Simulation summary

crystal, space group, functional, remark, result
MnFeSe₂, "P4̄m2, #115", rVV10, other calculations of this phase find no net moment, net magnetic moment 3.39 μB/formula unit
Ti₃Cu₂O, "P4₁32, #213", DFT (r2SCAN), the magnetic order is undecided, net magnetic moment 0.00 μB per formula unit
ZrTa₂Fe₃, "P4/mmm, #123", mTASK, -, net moment per formula unit 3.42 μB
Cs₃Bi₂I₆Cl₃, "P3̄m1, #164", DFT (r2SCAN), -, net magnetic moment 0.00 μB/formula unit
Cs₂Na₂NpSe₄, "C2/m, #12", r2SCAN+rVV10, -, net moment per formula unit 3.00 μB
Co₃AlO₆, "R3, #146", DFT (r2SCAN), -, magnetic moment per formula unit 0.00 μB
Nb₂WSi₂, "P4/mbm, #127", DFT (r2SCAN), -, magnetic moment 0.00 μB/formula unit
GaZrS₃, "P3m1, #156", r2SCAN+rVV10, -, magnetic moment per formula unit 0.00 μB
GeI₂, "Pnma, #62", r2SCAN+D4, -, total magnetic moment 0.00 μB/formula unit
Cd4Te3Se, Pmm2, HSE06+D3, -, magnetic moment 0.00 μB/formula unit
VAlB4, P6/mmm, DFT (r2SCAN), -, magnetic moment 0.00 μB per formula unit
half-Heusler ZrIrAs, "F4̄3m, #216", DFT (r2SCAN), -, total spin moment 0.00 μB per formula unit
CrHg₆, "Fm3̄m, #225", DFT-PBEsol, another spin order may be lower, net moment per formula unit 3.86 μB
Ti₂MnRh₃, "P4/mmm, #123", DFT (r2SCAN), -, net moment per formula unit 4.96 μB
Fe₄Co₃Ga, "Im3̄m, #229", DFT (r2SCAN), -, total magnetic moment 17.22 μB/formula unit
NiAg₂Mn₂O₆, "R3, #146", r2SCAN+rVV10, another spin order may be lower, total spin moment 2.00 μB per formula unit
FeCo₄Mn, "P3m1, #156", DFT-PBEsol, -, net magnetic moment per formula unit 5.31 μB
Sm₃MgC, "Pm3̄m, #221", DFT (r2SCAN), 4f moments left out, magnetic moment 1.03 μB/formula unit
Be₂MnO₃, "Cc, #9", DFT (r2SCAN), -, magnetic moment 0.00 μB/formula unit
Fe₅GaAl₄, "P4/mmm, #123", DFT-PBEsol, doubtful; other calculations of this phase find no net moment, total spin moment per formula unit 3.56 μB
Ni4TiGeO8, F-43m, r2SCAN+U, -, total spin moment 0.00 μB per formula unit
Ba2NiPdO6, P-3m1, r2SCAN+U, -, magnetic moment per formula unit 0.00 μB
Fe₃Ge₂Si, "P6/mmm, #191", DFT (r2SCAN), -, magnetic moment 0.00 μB/formula unit
MgMn₂O₄, "I4₁/a, #88", DFT-PBEsol, not the ground state, net magnetic moment 7.99 μB/formula unit
BaZnTi₂N₄, "P4/nmm, #129", DFT (r2SCAN), -, total magnetic moment 0.00 μB/formula unit
Cr₃C₂, "Pnma, #62", rev-vdW-DF2, -, total magnetic moment per formula unit 0.00 μB
YSc₂O₄, "Pm, #6", DFT (r2SCAN), -, magnetic moment per formula unit 0.16 μB
Sc₃CuAl₃Ge₂, "P6̄2m, #189", r2SCAN+rVV10, -, net moment 0.00 μB/formula unit
Ca₂Pd₂Te, "R3̄m, #166", DFT (r2SCAN), -, net magnetic moment 0.00 μB per formula unit
ThSbSe, "P4/nmm, #129", HSEsol, -, net moment 0.00 μB per formula unit
ZnPt(CN)₄, "P4/nmm, #129", DFT (r2SCAN), -, net magnetic moment per formula unit 0.00 μB
Li₃CaTaO₅, "P1, #1", DFT (r2SCAN), -, total magnetic moment 0.00 μB per formula unit